First-principles data

hexagonal perovskite Ba₅Nb₄O₁₅ / r2SCAN / unit-cell volume: 345.8 Å³ / number of formula units Z: 1
FrS₃ (P1̄, #2) / r2SCAN+rVV10 / cell volume: 503.0 Å³ / number of formula units Z: 4
WNi₃In₂ (P4/mmm, #123) / HSEsol / cell volume V: 83.35 Å³ / number of atoms in the cell: 6
ScCoZn (Imma, #74) / PBEsol / unit cell volume: 171.3 Å³ / number of formula units Z: 4
GaSnO₃ (P3̄1m, #162) / vdW-DF3-opt1 / volume of the conventional unit cell: 147.0 Å³ / number of formula units Z: 2
Al (Cm) / r2SCAN / unit-cell volume (160 atoms): 2832 Å³
PbTiO₃ (Amm2, #38) / SevenNet-0 (machine-learned potential) / volume of the unit cell (Z = 2): 130.2 Å³
MgTe (P6422) / MACE-MPA-0 (machine-learned potential) / unit cell volume (Z = 3): 181.0 Å³
LiInF4 (Pbcn) / r2SCAN / unit-cell volume: 276.7 Å³ / number of atoms in the cell: 24 / volume per atom: 11.53 Å³
Sr₂PbSbO₆ (P2₁/c, #14) / r2SCAN / cell volume: 290.8 Å³ / number of formula units Z: 2
CaCuSi₂ (Cmcm, #63) / PET-OMat-S (machine-learned potential) / unit-cell volume: 296.2 Å³ / number of formula units Z: 4
TaRuRhCo (Pmmm) / PET-OMat-S (machine-learned potential) / volume of the unit cell: 55.63 Å³ / number of formula units Z: 1 / volume per atom: 13.91 Å³